Calculated properties

r2SCAN and HSE06 predicts that Ba2Fe2OS2F2 (space group I4/mmm, No. 139) has a static permittivity of 15.2.

DFT (PBEsol) gives K2NbAsO6 (space group Fm-3m, No. 225) a static permittivity of 36.2.

DFT (PBEsol) gives HgGeF6 (space group R-3, No. 148) a static permittivity of 7.5.

DFT (PBEsol) gives MgPb3Ga4O10 (space group P1, No. 1) a static permittivity of 15.6.

r2SCAN and r2SCAN+rVV10 predicts that InSbS3 (space group Pnma, No. 62) has a static permittivity of 26.7.

r2SCAN and HSE06 gives Tb3ReO7 (space group Amm2, No. 38) a static permittivity of 20.2.

r2SCAN+D3(BJ)-ATM predicts that Al2SnSe (space group I-42d, No. 122) (+3% biaxial strain in the (110) plane) (remark: doubtful) has a static permittivity of 14.8.

r2SCAN and HSE06 gives KCuAlF6 (space group Pnma) a static permittivity of 7.2.